## Li2CdFeO3 (P42/mnm)
DFT-r2SCAN results
magnetic moment per formula unit: 0.00 μB

## CoGaGe (P4/nmm)
BEEF-vdW results
remark: other calculations of this phase find no net moment
total magnetic moment: 0.51 μB/formula unit

## Mg3Y4Fe2 (P2/m)
DFT-r2SCAN results
net moment: 3.09 μB per formula unit

## La6Rh3Au (Amm2)
DFT-r2SCAN results
magnetic moment: 0.00 μB per formula unit